DFT results

Mg3RhAg2 in P4/mmm
functional: r2SCAN+SOC
volume of the unit cell (Z = 1): 101.5 Å³

α-quartz germania in P3₂21
functional: HSE06
volume of the conventional unit cell (9 atoms): 126.7 Å³
volume per atom: 14.08 Å³